DFT results

## Sc2IrZn in Fm-3m
r²SCAN results
unit cell volume (Z = 4): 277.3 Å³

## fcc In
CHGNet 0.3.0 (machine-learned potential) results
unit cell volume: 111.0 Å³
number of atoms in the cell: 4
volume per atom: 27.75 Å³

## Ca2AsH in P-3m1, trigonal
r²SCAN results
unit cell volume (4 atoms): 101.7 Å³

## Sn2GeSiO8 in I-4, tetragonal
MACE-MPA-0 (machine-learned potential) results
unit cell volume: 249.9 Å³
number of formula units Z: 2

## fcc Ir in Fm-3m
r²SCAN results
unit cell volume: 57.18 Å³
number of atoms in the cell: 4

## In2Ga3N5 in R3m, rhombohedral
GFN1-xTB (tight binding) results
unit cell volume (hexagonal axes): 433.9 Å³
number of formula units Z: 3

## YTc2 in P41212, tetragonal
r²SCAN results
unit cell volume (Z = 4): 221.8 Å³
volume per atom: 18.48 Å³

## SrZn2Sb2 in P-3m1
PW91 results
unit cell volume: 140.3 Å³
number of atoms in the cell: 5

## CoNi5In2 in I4/mmm, tetragonal
HISS results
remark: doubtful: the cell isn't fully relaxed
unit cell volume: 229.3 Å³
number of formula units Z: 2
volume per atom: 14.33 Å³

## Ba3Fe2O5 in Immm
r²SCAN+U results
unit cell volume (Z = 2): 336.8 Å³

## Zn2PN3 in Cmc21, orthorhombic
rev-vdW-DF2 results
unit cell volume: 253.9 Å³
number of atoms in the cell: 24

## Sr2Mn3As2O2 in I-4m2, tetragonal
MACE-MPA-0 (machine-learned potential) results
unit cell volume (Z = 2): 361.0 Å³

## Pt6SnTe2 in I4mm, tetragonal
r²SCAN results
unit cell volume (18 atoms): 344.3 Å³

## NaScTe2 in R-3m
HSE results
unit cell volume (hexagonal axes): 346.7 Å³
number of formula units Z: 3

## Ag3GaSiO5 in P4/n, tetragonal
r²SCAN results
unit cell volume (80 atoms): 1063 Å³

## SiGe7N16 in R-3, rhombohedral
PET-OMat-S (machine-learned potential) results
unit cell volume (hexagonal axes): 626.9 Å³
number of formula units Z: 3

## SnGePb4 in Cm, monoclinic
r²SCAN results
unit cell volume: 448.0 Å³
number of formula units Z: 2

## Nb4Mo8IrRh3 in Cm, monoclinic
GGA-PBEsol results
unit cell volume: 496.8 Å³
number of formula units Z: 2
volume per atom: 15.53 Å³

## HfMnFe2Co4 in P4/mmm
r²SCAN results
unit cell volume (Z = 1): 100.7 Å³

## VTaSi2 in Pmmm, orthorhombic
LDA results
unit cell volume (4 atoms): 55.42 Å³

## wurtzite MgTe
RPBE results
unit cell volume (4 atoms): 142.7 Å³

## InGaP2 in Cmmm
GGA-PBEsol results
unit cell volume: 382.8 Å³
number of atoms in the cell: 16

## AgCu2PSe4 in I-42m, tetragonal
HSE results
unit cell volume (16 atoms): 353.3 Å³

## Cu2Ni in Cmcm, orthorhombic
r²SCAN results
unit cell volume: 132.7 Å³
number of formula units Z: 4